Simulation summary

We ran r2SCAN meta-GGA on Ba7PdAu4 (Cm) and found that its bandgap calculated with spin–orbit coupling (SOC) is 0.00 eV. We ran r2SCAN+rVV10 on La6SnAs4 (Cmcm) and found that its occupied Sn 5p band centre relative to EF is -1.27 eV, its As 4s orbital occupancy per atom is 1.5, its occupied As 4s band centre relative to EF is -10.28 eV, its As 4p orbital occupancy per atom is 3.8 and its occupied As 4p band centre relative to EF is -2.36 eV. When Ca2Au3InGe4 (P-4m2) is calculated with r2SCAN meta-GGA, the Fermi-level density of states is 0.23 per eV per atom. When Ti5Sn3As (P6_3/mcm) is calculated with r2SCAN meta-GGA, the R(450 nm) is 44 %, the R(550 nm) is 44 %, the R(633 nm) is 49 % and the R(650 nm) is 50 %. When ordered W0.5Mo0.5Ge2 (P4/mmm) is calculated with r2SCAN meta-GGA, the average Bader charge of W is 0.37 e, the average Bader charge of Mo is 0.37 e and the average Bader charge of Ge is -0.18 e. We ran vdW-DF-cx on chalcopyrite cadmium tin diphosphide and found that its lattice parameter a is 5.906 Å and its cell length c is 11.580 Å. When it is measured, a = 5.901, c = 11.514 Å (chalcopyrite, 298 K). We ran r2SCAN meta-GGA on Ti5SiSb3 (P6_3/mcm) and found that its bandgap calculated with spin–orbit coupling (SOC) is 0.00 eV. When Ho2Ti3Si4 (P4_12_12) is calculated with r2SCAN meta-GGA, the interband imaginary permittivity ε″ at 3 eV is 13 and the interband imaginary permittivity ε″ at 5 eV is 11.